DFT results

Q: What does r2SCAN give for SrMg11Al in C2/m (remark: metallic, and in good metals electrons carry most of the heat)?
A: The K/G is 1.40, the longitudinal sound velocity is 6.06 km/s, the vt is 3.66 km/s, the Debye-averaged speed of sound is 4.05 km/s, the θD is 417 K and the lower limit of lattice thermal conductivity is 0.89 W m⁻¹ K⁻¹.

Q: What does r2SCAN give for YZr₂Zn₃ in P4/mmm (remark: metallic, and in good metals electrons carry most of the heat)?
A: The K/G is 2.11, the longitudinal sound velocity is 4.83 km/s, the vt is 2.60 km/s, the Debye-averaged speed of sound is 2.91 km/s, the θD is 321 K and the lower limit of lattice thermal conductivity is 0.77 W m⁻¹ K⁻¹.